HSE06+D3(BJ) run on niobium tin sulfide NbSn3S8 [No. 12], sheet, 2 layers (remark: doubtful: the cells may differ in a second way, such as a distortion that only some of them made, so their differences needn't come from the stated change) finished: density of states within about 0.2 eV of the Fermi level = 0.133 states/eV per atom
r2SCAN run on Nb5Co2 [I4/mmm] finished: density of states within about 0.2 eV of the Fermi level = 1.161 states/eV per atom, shear modulus (Hill average) = 32.80 GPa, Young's modulus (Hill average) = 93.02 GPa, elastic constant C11 = 254.1 GPa, elastic constant C12 = 163.2 GPa, elastic constant C13 = 148.5 GPa
rSCAN run on Mo3W5 [C2] finished: density of states within about 0.2 eV of the Fermi level = 0.473 states/eV per atom
HSE06 run on D1a WNi4, +2% uniaxial strain along [100] finished: density of states within about 0.2 eV of the Fermi level = 0.506 states/eV per atom, energy relative to the unstrained cell = 2.720 meV/atom, uniaxial stress, positive in tension = 3.923 GPa
SG4 run on RhPt2AlGa intermetallic [No. 65], +2.4% biaxial strain in the (100) plane finished: density of states within about 0.2 eV of the Fermi level = 0.300 states/eV per atom
LDA run on calcium zinc silicide CaZn2Si2 [No. 139], (100)-oriented surface, 6.3 Å film finished: density of states within about 0.2 eV of the Fermi level = 0.468 states/eV per atom
optB88-vdW run on niobium tin platinum selenide NbSnPtSe6 [No. 146] finished: density of states within about 0.2 eV of the Fermi level = 0.424 states/eV per atom
PBEsol run on V5CrRu4 intermetallic [No. 123] finished: density of states within about 0.2 eV of the Fermi level = 1.177 states/eV per atom, shear modulus (Hill average) = 102.0 GPa, Young's modulus (Hill average) = 271.8 GPa, elastic constant C11 = 411.2 GPa, elastic constant C12 = 194.7 GPa, elastic constant C13 = 205.6 GPa